Simulation summary

tetragonal PbGe4Si3 [I-42m] by r2SCAN+rVV10 -> density ρ 5.21 g/cm^3, decomposition energy (negative if stable) 115 meV/atom, cohesive energy 4.11 eV per atom
rhombohedral Li3GeAs3Te7 [R3] by DFT (r2SCAN) -> density ρ 5.35 g/cm^3, decomposition energy (negative if stable) 42 meV/atom, cohesive energy 2.72 eV per atom
NdRh6Sb4 [P-6m2] by DFT (r2SCAN) -> density ρ 10.31 g/cm^3, decomposition energy (negative if stable) -10 meV/atom, DOS(EF) 0.53 per eV per atom
cubic Co4B6O13 [I-43m] by r2SCAN+U -> density ρ 4.02 g/cm^3, decomposition energy (negative if stable) -37 meV/atom